* V6GaSi [Pm-3]: r2SCAN meta-GGA site moments (V) 0.27 μB
* Sc2Mg2InGa [P-6m2]: r2SCAN meta-GGA electrons per atom (filled shells, Sc 3d) 1.9, band centre from the Fermi level (filled shells, Sc 3d) -1.20 eV, electrons per atom (filled shells, In 5s) 1.4, band centre from the Fermi level (filled shells, In 5s) -5.92 eV, electrons per atom (filled shells, In 5p) 3.3, band centre from the Fermi level (filled shells, In 5p) -2.00 eV
* monolayer PtTeSe stacked on monolayer MoSTe: HSE06 with r²SCAN's spin-orbit shift (remark: unreliable, as it has next to no gap) calculated lower sheet's gap 1.490 eV, calculated upper sheet's gap 1.131 eV
* Ag4SnSb [P4/mmm], +1.5% biaxial strain in the (110) plane, other dimensions held: r²SCAN+SOC calculated band gap 0.0 eV
* InAs/AlAsSb (56.25% Sb) heterojunction, pseudomorphic on GaSb(001): HSE06+SOC electron barrier from the first layer into the second 1.089 eV, hole barrier from the first layer into the second -0.049 eV, calculated first layer's gap 0.263 eV, calculated second layer's gap 1.303 eV
* TiTa3Te3I5 [R3m]: r²SCAN+rVV10 volume 29 Å³/atom
* Y3NiAl3Ge2 [P-62m], (10-10) face, 11.9 Å thin film: r2SCAN meta-GGA surface energy 1.1 J/m2
* CaAgCoF6 [Cc]: r²SCAN+U (remark: has imaginary modes; without LO-TO splitting) top optical phonon 487 cm-1
* AgMgInS3 [Cm]: DFT (PBEsol) shear modulus (Hill average) 15.81 GPa, Young's modulus (Hill average) 43.61 GPa, Poisson's ratio (Hill average) 0.379, longitudinal speed of sound in a polycrystal 4.473 km/s, transverse speed of sound in a polycrystal 1.975 km/s
* hexagonal ZnSe, Zn 2p level, reference: zinc, in space group 194: r2SCAN meta-GGA binding energy from the valence band top 1021.25 eV, binding energy shift -0.55 eV, initial state part of the shift -1.72 eV, screening part of the shift 1.17 eV
* CsPrSiTe4 [P21/m]: r²SCAN+rVV10 energy of formation -1.0 eV/atom
* BaAl2GeS6 [P1]: G0W0 with the Bethe-Salpeter equation (from r²SCAN) (remark: estimated for the indirect exciton, with the direct one at 4.11 eV) calculated optical gap by G0W0 and the Bethe-Salpeter equation 4.01 eV